Calculated properties

tetragonal CuSrCl<sub>4</sub> (#140) / PET-OMat-S+D3(BJ) (machine-learned potential) (remark: not the ground state) / E<sub>form</sub>: -1.73 eV per atom
trigonal ZnY<sub>2</sub>As<sub>2</sub>Se (#156) / r²SCAN+rVV10 / E<sub>form</sub>: -1.49 eV per atom
tetragonal GaCdAgBaPo<sub>4</sub> (#82) / HSE06+D3 / E<sub>form</sub>: -0.56 eV per atom
triclinic In<sub>2</sub>Zn<sub>2</sub>Ag<sub>5</sub> (#2) / DFT-r2SCAN / E<sub>form</sub>: 0.03 eV per atom
tetragonal W<sub>3</sub>VTa<sub>2</sub> (#123) / DFT-r2SCAN / E<sub>form</sub>: -0.07 eV per atom
VSbO2Br (P21/m) / r²SCAN+U / E<sub>form</sub>: -1.50 eV per atom
orthorhombic In<sub>2</sub>Rh<sub>4</sub>Nb<sub>3</sub>Ta (#38) / r²SCAN+rVV10 (remark: doubtful: it includes the strain energy of another functional's geometry) / E<sub>form</sub>: -0.41 eV per atom
LiTaNb2O8 (Cm) / SevenNet-0 (machine-learned potential) / E<sub>form</sub>: -2.59 eV per atom
rhombohedral Zn<sub>3</sub>Au<sub>3</sub>Mg (#148) / DFT-r2SCAN / E<sub>form</sub>: -0.31 eV per atom
tetragonal V<sub>2</sub>Ba<sub>3</sub>O<sub>6</sub> (#139) / DFT-r2SCAN / E<sub>form</sub>: -2.84 eV per atom
VAl (Cmcm) / rSCAN (remark: doubtful: it includes the strain energy of another functional's geometry) / E<sub>form</sub>: -0.17 eV per atom
rhombohedral V<sub>4</sub>C<sub>3</sub> (#166) / r²SCAN+D3(BJ)-ATM / E<sub>form</sub>: -0.63 eV per atom